1. Au$_8$InAl$_2$ (space group C2/m, monoclinic): DFT-r2SCAN abs. cross section per particle volume (small sphere in water, 400–700 nm) 16 μm²/μm³, abs. cross section per particle volume (small sphere in water, 700–1350 nm) 2.8 μm²/μm³
2. Fe$_2$CoSi (space group Immm, orthorhombic): DFT-r2SCAN abs. cross section per particle volume (small sphere in water, 400–700 nm) 16 μm²/μm³, abs. cross section per particle volume (small sphere in water, 700–1350 nm) 6.4 μm²/μm³
3. TiFe$_6$Sn$_6$ (space group P6/mmm, hexagonal): DFT-r2SCAN abs. cross section per particle volume (small sphere in water, 400–700 nm) 12 μm²/μm³, abs. cross section per particle volume (small sphere in water, 700–1350 nm) 4.0 μm²/μm³
4. Ba$_2$RhSbN (space group P4/mmm, tetragonal): r2SCAN+rVV10 abs. cross section per particle volume (small sphere in water, 400–700 nm) 22 μm²/μm³, abs. cross section per particle volume (small sphere in water, 700–1350 nm) 5.1 μm²/μm³
5. Bi$_4$Pd$_6$O$_{19}$ (space group I23, cubic): DFT-r2SCAN abs. cross section per particle volume (small sphere in water, 400–700 nm) 6.7 μm²/μm³, abs. cross section per particle volume (small sphere in water, 700–1350 nm) 2.5 μm²/μm³
6. Sr$_3$In$_4$Al$_2$ (space group C2/m, monoclinic): DFT-r2SCAN abs. cross section per particle volume (small sphere in water, 400–700 nm) 14 μm²/μm³, abs. cross section per particle volume (small sphere in water, 700–1350 nm) 4.4 μm²/μm³
7. In$_2$GaBi (space group P4/mmm, tetragonal): r2SCAN+rVV10 abs. cross section per particle volume (small sphere in water, 400–700 nm) 6.4 μm²/μm³, abs. cross section per particle volume (small sphere in water, 700–1350 nm) 1.4 μm²/μm³
8. Y$_3$IrAl$_3$GeSi (space group P$\bar{6}$, hexagonal): DFT-r2SCAN abs. cross section per particle volume (small sphere in water, 400–700 nm) 9.5 μm²/μm³, abs. cross section per particle volume (small sphere in water, 700–1350 nm) 3.0 μm²/μm³
9. BaPtZn$_3$ (space group Imma, orthorhombic): DFT-r2SCAN abs. cross section per particle volume (small sphere in water, 400–700 nm) 20 μm²/μm³, abs. cross section per particle volume (small sphere in water, 700–1350 nm) 8.8 μm²/μm³
10. HfPtZn11 (space group C2/m): DFT-r2SCAN abs. cross section per particle volume (small sphere in water, 400–700 nm) 13 μm²/μm³, abs. cross section per particle volume (small sphere in water, 700–1350 nm) 4.3 μm²/μm³
11. HoZn$_3$ (space group Pnma, orthorhombic): DFT-r2SCAN abs. cross section per particle volume (small sphere in water, 400–700 nm) 14 μm²/μm³, abs. cross section per particle volume (small sphere in water, 700–1350 nm) 4.8 μm²/μm³
12. Nb$_{12}$In$_3$Ga (space group Pmmm, orthorhombic): DFT-r2SCAN abs. cross section per particle volume (small sphere in water, 400–700 nm) 11 μm²/μm³, abs. cross section per particle volume (small sphere in water, 700–1350 nm) 4.6 μm²/μm³